DFT results

With r2SCAN meta-GGA, we obtain for Ru3PtAl4 [Pmmm] a volume of the unit cell (8 atoms) of 107.4 Å³.